Q: What does r2SCAN+rVV10 give for NdBi15SbOSe10 (Pm)?
A: The cell volume V (28 atoms) is 857.9 Å³ and the volume per atom is 30.64 Å³.

Task: estimate the HSE06 hybrid DFT result for Ba3Lu2O6 (Cmce).
Answer: conventional cell volume 794.2 Å³ and number of formula units Z 4

Task: estimate the DFT (PBEsol) result for chalcopyrite ZnGeAs2 (I-42d).
Answer: volume of the conventional unit cell (16 atoms) 357.8 Å³

Task: estimate the r2SCAN+U result for Ca7Cu17O24 (Pmm2).
Answer: volume of the unit cell (48 atoms) 563.5 Å³

Q: What does r2SCAN meta-GGA give for Tl2PbI4 (C2/m)?
A: The unit cell volume is 609.4 Å³, the number of atoms in the cell is 14 and the volume per atom is 43.53 Å³.

Q: What does r2SCAN meta-GGA give for Al5N2P3 (Imm2)?
A: The volume of the conventional unit cell (20 atoms) is 315.3 Å³.

Q: What does r2SCAN meta-GGA give for Pd3AuIn5Sn3 (Cm)?
A: The conventional cell volume is 540.9 Å³ and the number of atoms in the cell is 24.

Q: What does DFT (PBEsol) give for Ca2NBr (R-3m)?
A: The volume of the conventional unit cell (hexagonal axes, Z = 3) is 238.9 Å³ and the volume per atom is 19.91 Å³.

Q: What does DFT (PBEsol) give for KHg (P-1)?
A: The unit-cell volume (8 atoms) is 286.6 Å³ and the volume per atom is 35.83 Å³.

Task: estimate the r2SCAN meta-GGA result for Ni6ZnGa5 (P6/mmm).
Answer: cell volume V (Z = 1) 166.4 Å³

Q: What does DFT-LDA give for RbCsGaF5 (Pmmm)?
A: The unit cell volume (Z = 1) is 149.5 Å³ and the volume per atom is 18.69 Å³.

Task: estimate the r2SCAN meta-GGA result for MoIrGe (Imma).
Answer: volume of the conventional unit cell 178.3 Å³ and number of atoms in the cell 12